First-principles data

r2SCAN with HSE06's shift gives glassy (Ga2O3)0.471(SnO2)0.412(HfO2)0.118 (remark: a learned potential made the glass) a theoretical Tauc-plot optical bandgap of 3.064 eV and a real part of the refractive index at 633 nm of 1.979.